First-principles data

Within PET-OMat-S (machine-learned potential), ZrGeSi (space group F222) is found to have a cell volume V of 421.4 Å³ and a number of atoms in the cell of 24.
Within PET-OMat-S (machine-learned potential), NiPtCo (space group P3m1, trigonal) is found to have a volume of the conventional unit cell (3 atoms) of 38.29 Å³.
Cd3SSeTe (space group P63mc) was studied in PET-OMAD-S (machine-learned potential), where its unit-cell volume (12 atoms) equals 346.7 Å³ and its volume per atom equals 28.90 Å³.
Within DFT-r2SCAN, Al$_{3}$Ga$_{2}$ZnMg$_{3}$ (space group P$\bar{6}$2m, hexagonal) is found to have a volume of the unit cell of 161.0 Å³ and a number of atoms in the cell of 9.
NaC$_{2}$Se$_{2}$ (space group C2/m, monoclinic) was studied in DFT-PBEsol, where its unit-cell volume (20 atoms) equals 488.8 Å³.
Within DFT-r2SCAN, GaCo$_{2}$Mn$_{3}$ (space group Cmmm, orthorhombic) is found to have a volume of the unit cell of 150.2 Å³, a number of formula units Z of 2 and a volume per atom of 12.52 Å³.
ReRb$_{2}$CsO$_{4}$ (space group I$\bar{4}$, tetragonal) was studied in r2SCAN+rVV10, where its volume of the unit cell (16 atoms) equals 341.3 Å³.
Within WC, HfPt$_{6}$Ge$_{4}$ (space group P$\bar{6}$m2, hexagonal) is found to have a unit cell volume of 180.9 Å³, a number of formula units Z of 1 and a volume per atom of 16.45 Å³.
Within PET-MAD-S 1.6+D3(BJ) (machine-learned potential), LaSO (space group Cmce) is found to have a cell volume V (24 atoms) of 459.0 Å³.
BiBaBS$_{4}$ (space group C2/m, monoclinic) was studied in DFT-PBEsol, where its cell volume (Z = 4) equals 661.8 Å³.
AgCsCl$_{2}$ (space group Fddd, orthorhombic) was studied in DFT-PBE, where its unit cell volume (Z = 16) equals 2216 Å³ and its volume per atom equals 34.62 Å³.
Within PET-OMAD-S (machine-learned potential), SnSSe (space group C2, monoclinic) is found to have a unit cell volume of 586.7 Å³, a number of formula units Z of 8 and a volume per atom of 24.45 Å³.